MACE-MPA-0 (machine-learned potential) predicts that MgZnGe2O6 [No. 146] has a unit cell volume (hexagonal axes) of 306.2 Å³ and a number of formula units Z of 3. DFT (r2SCAN) predicts that the Ca-Sn compound Ca3Sn [No. 176] has a unit cell volume of 253.3 Å³ and a number of atoms in the cell of 8. DFT (r2SCAN) predicts that ZrMnP [P-62m] has a unit cell volume (Z = 3) of 137.6 Å³ and a volume per atom of 15.29 Å³. DFT (r2SCAN) gives Ca2Pd2Sn [C2/c] a unit cell volume (20 atoms) of 456.8 Å³. PET-OMat-S (machine-learned potential) gives CdHgTe2 (cadmium mercury telluride) [No. 156] a unit cell volume of 293.6 Å³ and a number of formula units Z of 2. DFT-PBEsol gives NbWTi2O8 [Immm] a unit cell volume of 261.2 Å³ and a number of formula units Z of 2. DFT-PBE predicts that YAl2 [Fd-3m] has a unit cell volume of 488.3 Å³ and a number of formula units Z of 8. DFT (LDA) gives the Mn-Co-Ni compound MnCoNi4 [No. 25] (remark: doubtful) a unit cell volume of 60.08 Å³ and a number of formula units Z of 1. r2SCAN+D3(BJ) predicts that BiSeCl [No. 11] has a unit cell volume of 179.8 Å³, a number of formula units Z of 2 and a volume per atom of 29.97 Å³. DFT (r2SCAN) predicts that the Ti-Ru-Be compound TiRu2Be [No. 225] has a unit cell volume of 202.9 Å³ and a number of formula units Z of 4. DFT-PBEsol gives Sc6Hf3TiN8 [Cm] a unit cell volume of 446.6 Å³ and a number of formula units Z of 2. DFT (r2SCAN) gives the Mn-Fe-Sn compound MnFeSn [No. 62] a unit cell volume of 192.8 Å³ and a number of atoms in the cell of 12. revPBE+D3 predicts that CuAl2-type Mn2B has a unit cell volume (Z = 4) of 103.2 Å³. DFT (r2SCAN) gives the Cr-Rh compound CrRh5 [No. 38] a unit cell volume of 159.9 Å³ and a number of formula units Z of 2. r2SCAN+U predicts that Ca3Ni4Mn(SO4)8 [No. 12] has a unit cell volume (96 atoms) of 1145 Å³. HISS predicts that CaNiSi2 (calcium nickel silicide) [No. 63] has a unit cell volume (16 atoms) of 275.0 Å³.